Simulation summary

Crystal & Space group & Functional & Result \\
\hline
SbS2 & P2_1 & rVV10 & unit-cell volume (Z = 8) 592.5 Å³ \\
BaAl2Te4 & I422 & SCAN & unit-cell volume (14 atoms) 501.1 Å³ \\